Within r2SCAN, Sr3AuSi5 (P-62m) is found to have a magnetic moment per formula unit of 0.00 μB. YFeGa3 (P4/mmm) was studied in PBE, where its magnetic moment per formula unit equals 0.34 μB.